monoclinic barium thiosilicate (Ba2SiS4) in P21/m, #11
functional: PBEsol
unit cell volume (14 atoms): 363.8 Å³

orthorhombic Al4 As2 P1 Sb1 in Amm2, #38
functional: r2SCAN+D3(BJ)-ATM
unit cell volume: 377.2 Å³
number of formula units Z: 2

orthorhombic Ge1 O8 Si1 W2 in Pmmm, #47
functional: PET-MAD-S 1.6 (machine-learned potential)
unit cell volume: 120.3 Å³
number of formula units Z: 1

monoclinic Ba2 S4 Sn1 in P21/c, #14
functional: r2SCAN
unit cell volume: 822.1 Å³
number of atoms in the cell: 28

ZrHfCu in P4/mmm
functional: PBEsol
unit cell volume (6 atoms): 110.1 Å³

orthorhombic Cl1 S1 Sc1 in Pmmn, #59
functional: PET-OMAD-S+D3(BJ) (machine-learned potential)
unit cell volume: 127.8 Å³
number of formula units Z: 2
volume per atom: 21.29 Å³

cubic Pt1 Rh1 V6 in Pm-3, #200
functional: r2SCAN
unit cell volume: 108.2 Å³
number of atoms in the cell: 8

Ni3Cu4Zn in C2/m
functional: r2SCAN
unit cell volume: 178.9 Å³
number of formula units Z: 2
volume per atom: 11.18 Å³

hexagonal Ho1 In6 Ni6 in P6/mmm, #191
functional: PBE
unit cell volume (Z = 1): 218.3 Å³

LuAuTe2 in R-3m
functional: r2SCAN
unit cell volume (hexagonal axes): 426.8 Å³
number of atoms in the cell: 12
volume per atom: 35.56 Å³

monoclinic Al4 Mg1 O7 in C2/c, #15
functional: HSEsol
unit cell volume (Z = 4): 531.8 Å³

hexagonal As1 Cu1 Sr1 in P63/mmc, #194
functional: r2SCAN
unit cell volume (Z = 2): 133.9 Å³